With PBE0, we obtain for a F-for-O substitution complexed with a Si-for-La substitution in hexagonal La2O3 (P-3m1, #164) (remark: some electrons of F_O–Si_La(-5) may be the host's own; F_O–Si_La(-5) may not be converged; the host may rearrange around F_O–Si_La(-5)) an ε(0/5−) − E_v of 5.18 eV.

Calculations on Sr2Rh3PtSn4 (P-4m2, #115) with DFT (r2SCAN) yield a N_4d(E_F) of Sr in states/(eV·Sr atom) of 0.51, a N_4d(E_F) of Rh in states/(eV·Rh atom) of 0.84, a N_5d(E_F) of Pt in states/(eV·Pt atom) of 0.55, a N_5s(E_F) of Sn in states/(eV·Sn atom) of 0.068 and a N_5p(E_F) of Sn in states/(eV·Sn atom) of 0.54.

Calculations on Ba2Pt2Cu (Immm, #71) with DFT (r2SCAN) yield a theoretical E_g (with SOC) of 0.00 eV.

Calculations on CaSmAl4 (F-43m, #216) with DFT (r2SCAN) yield a D_calc of 3.93 g/cm^3, a formation energy ΔE_cp relative to the most competing phases of 14 meV atom⁻¹ and a DOS at the Fermi level of 0.56 per eV per atom.

Calculations on Mg3SnN (Pm-3m, #221) with DFT (r2SCAN) yield a real dielectric function ε_1(633 nm) of 1.6 and an imaginary part of the dielectric function at 633 nm of 3.7.

With r²SCAN+rVV10, we obtain for AgPbBrCl2 (P21/m) a theoretical lowest direct bandgap of 2.52 eV and a theoretical E_g (with SOC) of 2.32 eV.

Calculations on Mg4PdAu5 (P4/mmm, #123) with DFT (r2SCAN) yield a ρλ along the worst axis of 10.9 ×10⁻¹⁶ Ω m².

Calculations on Sc11Ag4Al9 (Cmmm, #65) with DFT (r2SCAN) yield a 3d-projected electron count per Sc site in the occupied bands of 1.9, a DOS-weighted average of E − E_F over occupied Sc 3d states of -1.80 eV, a 4d-projected electron count per Ag site in the occupied bands of 9.7, a DOS-weighted average of E − E_F over occupied Ag 4d states of -5.98 eV, a 3p-projected electron count per Al site in the occupied bands of 2.5 and a DOS-weighted average of E − E_F over occupied Al 3p states of -2.54 eV.

With DFT (r2SCAN), we obtain for NaSr5Mn6O18 (Cmc21, #36) a mean atomic volume of 11.5 Å³ per atom.

With hybrid DFT (HSE06), we obtain for ordered Mg0.4Hg0.2Zn0.4O (R3m, #160) an enthalpy of formation of -1.67 eV atom⁻¹.

With optB88-vdW, we obtain for Ca2AlSi3 (Imm2, #44) an enthalpy of formation of -0.40 eV atom⁻¹.

Calculations on Y6RuTe2 (P-62m) with r²SCAN+rVV10 yield a shear modulus μ of 28.1 GPa, an elastic modulus of 73.5 GPa, a negative ratio of transverse to axial strain of 0.31, a D_calc of 6.16 g/cm^3 and a bulk modulus of elasticity of 64.3 GPa.

Calculations on BaMoTeO5F2 (P21/c, #14) with hybrid DFT (HSE06) yield a theoretical lowest direct bandgap of 3.90 eV and a theoretical E_g (with SOC) of 3.89 eV.

With DFT (r2SCAN), we obtain for (NH4)2In2B2P4O16(OH)2 (P-1) a shear modulus μ of 32.8 GPa, an elastic modulus of 83.9 GPa, a negative ratio of transverse to axial strain of 0.28, a D_calc of 3.11 g/cm^3, a bulk modulus of elasticity of 59.9 GPa and an elastic anisotropy (universal index) of 0.90.

With DFT (r2SCAN), we obtain for Pd6BP (P-31c, #163) a ρλ along the worst axis of 25.3 ×10⁻¹⁶ Ω m².

With DFT (r2SCAN), we obtain for Hf3Co4Ge2Si2 (Immm, #71) a 4p-projected electron count per Ge site in the occupied bands of 3.1, a DOS-weighted average of E − E_F over occupied Ge 4p states of -3.67 eV, a 3p-projected electron count per Si site in the occupied bands of 3.1 and a DOS-weighted average of E − E_F over occupied Si 3p states of -4.04 eV.

Calculations on Ca2Mg2CuP3 (P63/mmc, #194) with r²SCAN+rVV10 yield a mean atomic volume of 20.0 Å³ per atom.

Calculations on amorphous Sb34Ge17Se49 with r²SCAN with HSE06's shift (remark: a learned potential made the glass; this method failed a lab check: Tauc gap, between like materials) yield a theoretical optical band gap E_g from the Tauc plot of 0.850 eV.

Calculations on the (010) surface of La2FeMoO6 (P21/c) with DFT (r2SCAN) yield a surface energy of 1.25 J/m2.

With r²SCAN+rVV10, we obtain for SrYBr5 (P21/m) an E above hull of 51 meV atom⁻¹, an atomization energy per atom of 4.16 eV atom⁻¹ and a D_calc of 4.29 g/cm^3.

With r²SCAN with HSE06 band edges, we obtain for a P vacancy defect in FeSi4P4 (P1, #1) (site 1a at 0.76 0.64 0.56) (remark: further charges may be stable) an ε(+/0) − E_v of 1.29 eV, an E_c − ε(+/0) of 0.58 eV, an ε(0/−) − E_v of 1.45 eV, an E_c − ε(0/−) of 0.42 eV, an ε(−/2−) − E_v of 1.73 eV and an E_c − ε(−/2−) of 0.14 eV.

With DFT (r2SCAN), we obtain for ScIr4ZnGa2 (P4/mmm, #123) a N_3d(E_F) of Sc in states/(eV·Sc atom) of 0.13, a N_5d(E_F) of Ir in states/(eV·Ir atom) of 0.20, a N_3d(E_F) of Zn in states/(eV·Zn atom) of 0.016, a N_4s(E_F) of Ga in states/(eV·Ga atom) of 0.019 and a N_4p(E_F) of Ga in states/(eV·Ga atom) of 0.076.

Calculations on Sn8Sb3 (R-3m, #166) with r²SCAN+rVV10 yield a 5s-projected electron count per Sn site in the occupied bands of 1.5, a DOS-weighted average of E − E_F over occupied Sn 5s states of -6.94 eV, a 5p-projected electron count per Sn site in the occupied bands of 2.4, a DOS-weighted average of E − E_F over occupied Sn 5p states of -3.19 eV, a 5s-projected electron count per Sb site in the occupied bands of 1.7 and a DOS-weighted average of E − E_F over occupied Sb 5s states of -9.20 eV.

Calculations on SmBiAl2Mo2O12 (Pc, #7) with Boltzmann equation in the hybrid HSE06 yield a coherence fraction κ_C/κ_L at room temperature (HSE06, BTE) of 22.50 %, a ratio of maximum to minimum directional lattice thermal conductivity at room temperature from the Boltzmann transport equation with HSE06 of 1.33, a lowest directional lattice thermal conductivity at room temperature from the Boltzmann transport equation with HSE06 of 2.72 W m-1 K-1, a HSE06 average phonon linewidth-to-frequency ratio at room temperature of 2.3 % and a directionally averaged HSE06 κ_L at room temperature of 3.07 W m-1 K-1.

Calculations on C12H8CdI2N2 (C2/c, #15) with hybrid DFT (HSE06) yield a theoretical lowest direct bandgap of 3.07 eV, a theoretical E_g (with SOC) of 2.85 eV and a theoretical direct gap E_g,dir with spin-orbit coupling included of 2.88 eV.

With DFT (r2SCAN), we obtain for a (110) surface slab of Rh8Pt (about 11 Å thick ({100} on the underlying cubic axes), with Au for the outermost Rh) a theoretical band gap of 0.00 eV.

Calculations on SrGaGeH(10-10) (P3m1, #156) (outermost layer GaH, subsurface Ge, from the bulk band edges) with DFT (r2SCAN) yield a surface ionisation energy of 5.11 eV.

Calculations on BaMo2O2(P2O7)2 (P21/c, #14) with r²SCAN+U yield an n-type DOS effective mass of 23 mₑ, an effective density of states at the conduction band edge at room temperature of 2.7e+21 per cm³, a spacing of the two lowest conduction bands in the spin channel of the CBM of 0.00 eV, a hole effective mass of 44 mₑ, a m*_DOS,h of 18 mₑ and a N_V (300 K) of 1.9e+21 per cm³.

In experiments on unstrained Nb2AlC (P63/mmc), the density is 6.44 g/cm³ (ceramic). Calculations on Nb2AlC (R-3m, #166) (-1.5% biaxial strain in the (0001) plane) with DFT (r2SCAN) yield an a-axis lattice constant of 3.069 Å, a unit-cell edge length c of 21.41 Å, a D_calc of 6.413 g/cm^3, an average nearest-neighbor distance of 2.354 Å, a shortest Nb–X distance (X in the first shell) of 2.165 Å and a maximum distance from Nb to its first-shell neighbors of 2.165 Å.

Calculations on rock-salt CaTe with r²SCAN+SOC yield an undoped Seebeck coefficient at 900 K of -211 uV/K.

With r²SCAN+rVV10, we obtain for HgTl4OSe (P21/m) an E above hull of 39 meV atom⁻¹, an atomization energy per atom of 2.68 eV atom⁻¹, a D_calc of 9.54 g/cm^3 and a formation energy with SOC of -0.368 eV atom⁻¹.

Calculations on TbO(OH) (P21/m, #11) with DFT (r2SCAN) yield a b-axis electron effective mass of 0.40 mₑ, an effective electron mass at 2° to the a* axis of 0.49 mₑ and an electron m* at 2° relative to the c axis of 0.56 mₑ.